First-principles data

r2SCAN+rVV10 predicts that C2H14B2N2 (P2_1/c, No. 14) has a number of 2p electrons per nitrogen atom in filled states of 4.0 and an occupied N 2p band center relative to the valence band maximum of -5.23 eV.